First-principles data

Task: estimate the r2SCAN+rVV10 result for a (10-11) slab of BaCa2P2 (P-3m1) (Ca-terminated, with P beneath, from the bulk band edges).
Answer: surface ionization energy 3.50 eV

Task: estimate the DFT (r2SCAN) result for the (10-11) surface of Ti2Ru3As2 (R3m) (ending in half a plane of As over Ru, Ti, Ru, As and Ru, from the bulk band edges).
Answer: surface ionization energy 4.09 eV

Task: estimate the r2SCAN+U result for a (001) slab of FeAsO3 (Pnma).
Answer: surface ionization energy 5.99 eV

Q: What does r2SCAN+rVV10 give for a (001) slab of matlockite-type BiOCl?
A: The surface ionization energy is 7.77 eV.

Task: estimate the hybrid DFT (HSE06) result for a (110) slab of rock-salt NaH (terminated by a half layer of NaH, with NaH beneath, from the bulk band edges).
Answer: surface ionization energy 5.02 eV

Task: estimate the hybrid DFT (HSE06) result for a (101) slab of Cs2CrO4 (Pnma) (terminated by 2 O, with Cs beneath, from the bulk band edges).
Answer: surface ionization energy 6.84 eV

Q: What does DFT (LDA) give for a (001) slab of Cs2MoO2S2 (C2/c) (4.4 Å thick layer)?
A: The surface ionization energy is 5.47 eV.

Task: estimate the DFT (r2SCAN) result for a (1-21) slab of Rb4CuSi2O7 (P-1) (terminated by O (out of SiO), with Si (out of SiO) and RbO beneath, from the bulk band edges).
Answer: surface ionization energy 3.75 eV

Task: estimate the hybrid DFT (HSE06) result for a (001) slab of YAgSe2 (P2_12_12_1) (Se-terminated, with YAg, Se and Se beneath, from the bulk band edges).
Answer: surface ionization energy 6.26 eV

Q: What does rev-vdW-DF2 give for a sheet of Sb2SSe2 (two layers, turned 180°, Se over S)?
A: The ionization energy is 5.44 eV.

Task: estimate the DFT (r2SCAN) result for the (100) surface of BaGe2P2 (P42mc) (ending in half a plane of Ba over Ge, from the bulk band edges).
Answer: surface ionization energy 2.25 eV

Task: estimate the hybrid DFT (HSE06) result for a (001) slab of BaCaCrF7 (P2/c) (terminated by 3 F, with Ba beneath, from the bulk band edges).
Answer: surface ionization energy 7.29 eV